{"compound": "NdRuSi2", "space_group": "#11", "method": "r²SCAN", "energy above the hull (EAH) [meV per atom]": 0.0, "DOS at the Fermi level [per eV per atom]": 0.39, "Sommerfeld parameter γ from the bare DOS at EF [mJ/(mol K²)]": 3.64, "crystal density [g/cc]": 6.77}
{"compound": "Mg6Pt2Au", "space_group": "#71", "method": "r²SCAN", "energy above the hull (EAH) [meV per atom]": 75, "cohesive energy Ec [eV/atom]": 3.37, "DOS at the Fermi level [per eV per atom]": 0.30, "Sommerfeld parameter γ from the bare DOS at EF [mJ/(mol K²)]": 6.30, "crystal density [g/cc]": 6.53, "ΔHf (incl. SOC) [eV/atom]": -0.574}
{"compound": "Bi2Cu2ThO4Te2", "space_group": "I4/mmm", "method": "r²SCAN", "energy above the hull (EAH) [meV per atom]": 38, "cohesive energy Ec [eV/atom]": 4.67, "DOS at the Fermi level [per eV per atom]": 0.009, "Sommerfeld parameter γ from the bare DOS at EF [mJ/(mol K²)]": 0.2, "crystal density [g/cc]": 9.08, "ΔHf (incl. SOC) [eV/atom]": -1.483}
{"compound": "BaPt4Ge12", "space_group": "Im-3", "measured": "Sommerfeld coefficient 42 mJ/(mol K²) (filled skutterudite, specific heat)", "method": "r²SCAN", "energy above the hull (EAH) [meV per atom]": 11, "cohesive energy Ec [eV/atom]": 4.56, "DOS at the Fermi level [per eV per atom]": 0.51, "Sommerfeld parameter γ from the bare DOS at EF [mJ/(mol K²)]": 20.4, "crystal density [g/cc]": 8.97, "ΔHf (incl. SOC) [eV/atom]": -0.362}
{"compound": "Ni4Ir3Zn", "space_group": "#12", "method": "r²SCAN", "energy above the hull (EAH) [meV per atom]": 49, "cohesive energy Ec [eV/atom]": 5.21, "DOS at the Fermi level [per eV per atom]": 0.88, "Sommerfeld parameter γ from the bare DOS at EF [mJ/(mol K²)]": 16.64, "crystal density [g/cc]": 14.63, "ΔHf (incl. SOC) [eV/atom]": -0.039}
{"compound": "Zr4Si3Sb5", "space_group": "#115", "method": "r²SCAN", "energy above the hull (EAH) [meV per atom]": 27, "cohesive energy Ec [eV/atom]": 4.75, "DOS at the Fermi level [per eV per atom]": 0.29, "Sommerfeld parameter γ from the bare DOS at EF [mJ/(mol K²)]": 8.3, "crystal density [g/cc]": 6.87, "ΔHf (incl. SOC) [eV/atom]": -0.622}
{"compound": "FeRh4Ir", "space_group": "#47", "method": "r²SCAN", "energy above the hull (EAH) [meV per atom]": 60, "cohesive energy Ec [eV/atom]": 5.63, "DOS at the Fermi level [per eV per atom]": 1.25, "Sommerfeld parameter γ from the bare DOS at EF [mJ/(mol K²)]": 17.76, "crystal density [g/cc]": 13.38, "ΔHf (incl. SOC) [eV/atom]": -0.045}
{"compound": "Ti3Ni4In", "space_group": "#123", "method": "r²SCAN", "energy above the hull (EAH) [meV per atom]": 94, "cohesive energy Ec [eV/atom]": 4.73, "DOS at the Fermi level [per eV per atom]": 0.94, "Sommerfeld parameter γ from the bare DOS at EF [mJ/(mol K²)]": 17.68, "crystal density [g/cc]": 7.43}